| compound | method | Q_LSP (−ε′/ε″) at 532 nm | reflectivity R(λ = 532 nm) [%] | daylight transmittance at a film thickness of 10 nm [%] | reflectivity difference ΔR between polarisations at λ = 532 nm [points] |
|---|---|---|---|---|---|
| TlSe-type In0.5Ga0.5Te | r2SCAN+rVV10 | 0.00 | 47 | 24 | 5 |